IrLaSb₃ (Pbcm), gap: HSE06; r²SCAN, with independent particles; layer thickness d (OD = 3, λ = 193 nm) 48 nm; film refractive index at 193 nm 1.55; imaginary refractive index k of the film at 193 nm 2.28